r²SCAN predicts that Sr3LaTa3O12 (#160) has a Vzz at the La nucleus of -4.14 ×10²¹ V/m², an EFG asymmetry (La) of 0.00, a magnitude of CQ(La) of 20.6 MHz and a maximum lanthanum nuclear quadrupole resonance (NQR) frequency of 4.41 MHz. r²SCAN predicts that VGaO2 (#166) (remark: doubtful: the cells may be in different spin or electronic states, so their differences needn't come from the stated change) has a lowest optical phonon frequency at Γ (imaginary shown as negative) of 93.04 1/cm. r2SCAN + SOC gives Pb7TeO13 (#160) a valence-band spin-splitting energy of 5 meV and a CB spin splitting of 0.00 meV. HSE gives Zn6VO4(PO4)3 (#1) a calculated energy gap of 5.2 eV. r²SCAN predicts that Na9LuSi4S12 (C2) has a hole eff. mass (19° from [101]) of 2.3 m_0, a hole effective mass along the b axis of 5.1 m_0 and a hole eff. mass (23° from [10−1]) of 9.5 m_0. r²SCAN gives La3Cr2N6 (I4/mmm) a largest atomic magnetic moment of 1.22 Bohr magnetons, a saturation magnetisation μ_0M_s of 0.00 T, a Fermi-level spin polarization magnitude of 0.00 % and an energetic preference for ferromagnetism over the lowest-lying alternative ordering of -7 meV per magnetic atom. r2SCAN+rVV10 predicts that amorphous Si41B34Li25 oxide (remark: a learned potential made the glass) has a compressional wave velocity of 5.35 km/s and a transverse acoustic velocity of 3.19 km/s. r2SCAN + SOC gives Sr4SbAsO (#107) an intrinsic Seebeck coefficient at 900 K with DOS scattering of -673 μV/K. r2SCAN+U predicts that Bi2NiO6 (#58) (at T = 300 K) has a phonon frequency at 50% of cumulative κ_lat (grain size 100 nm) of 76 1/cm and a phonon frequency at 90% of cumulative κ_lat (grain size 100 nm) of 150 1/cm. r²SCAN gives ScZrCd6 (#187) an imaginary dielectric function ε2 (interband only) at 0.5 eV of 68, an imaginary dielectric function ε2 (interband only) at 0.75 eV of 47, an imaginary dielectric function ε2 (interband only) at 1 eV of 40, an imaginary dielectric function ε2 (interband only) at 1.25 eV of 26, an imaginary dielectric function ε2 (interband only) at 1.5 eV of 21 and an imaginary dielectric function ε2 (interband only) at 2 eV of 14. r²SCAN gives KBaYSi2O7 (P21/c) an average Bader volume per K atom of 20.0 Å3, an average Bader volume per Ba atom of 23.5 Å3, an average Bader volume per Y atom of 12.5 Å3, an average Bader volume per Si atom of 2.8 Å3 and an average Bader volume per O atom of 16.5 Å3. r2SCAN + SOC predicts that hole transport in Ga4TiO8 (#12) (remark: The holes are so heavy that they may hop rather than move in bands, which the calculation assumes) has a 900 K Seebeck coefficient when doped to 1e+18 carriers per cubic centimeter of 856 μV/K, a 900 K Seebeck coefficient when doped to 1e+19 carriers per cubic centimeter of 658 μV/K, a 900 K Seebeck coefficient when doped to 1e+20 carriers per cubic centimeter of 460 μV/K and a 900 K Seebeck coefficient when doped to 1e+21 carriers per cubic centimeter of 266 μV/K. r²SCAN gives CaAu12 (#139) a Fermi-level density of states g(EF) in the presence of SOC of 0.25 per eV per atom. r2SCAN + SOC gives La2ReO5 (#87) (remark: The undoped crystal's own electrons and holes change the coefficient by 10 μV/K or more up to 10¹⁹ per cm³ at 900 K, and the second set's often at heavier doping and lower temperature too. Those values hang on the gap, and on giving electrons and holes the same relaxation time. r2SCAN usually makes a gap too narrow. HSE06 gives these bands a gap of 1.98 eV) an intrinsic σ/τ along the a axis at 600 K of 5.8e-05 ×10¹⁸ per Ω m s, an intrinsic σ/τ along the a axis at 900 K of 0.0029 ×10¹⁸ per Ω m s, an undoped conductivity σ along lattice vector c divided by scattering time τ at 600 K of 0.00042 ×10¹⁸ per Ω m s and an undoped conductivity σ along lattice vector c divided by scattering time τ at 900 K of 0.023 ×10¹⁸ per Ω m s. r2SCAN+rVV10 with HSE06 band edges predicts that Sc2Se3(001) (Fddd)/InGaP2(112) (P-4m2) [zincblende (110)] has a valence-band edge of the film above that of the substrate of -0.31 eV and a conduction-band edge of the film above that of the substrate of -0.84 eV. r2SCAN with HSE06's shift predicts that melt-quenched amorphous 53.8SnO2·17Ga2O3·18.7ZnO·10.5HfO2 (remark: a learned potential made the glass) has a calculated optical band gap Eg from the Tauc plot of 2.654 eV and a refractive index (633 nm) of 2.025.